Simulation summary

MnCoRhSi in F$\bar{4}$3m; DFT (r2SCAN); magnetic moment per atom: 1.25 μB per atom
Mn$_2$FePtNi$_2$ in P3m1; WC; magnetic moment per atom: 1.91 μB per atom